Simulation summary

Compound & Symmetry & System & Theory & Result \\
\hline
YPt2Zn & I4/mmm, #139 & - & LDA & formation energy from the elements -0.87 eV per atom \\
ordered Cs0.5Rb1.5NpS3 & C2/m, #12 & 237Np Mössbauer resonance & r²SCAN+rVV10 & Np isomer shift relative to NpAl2 -2 mm/s \\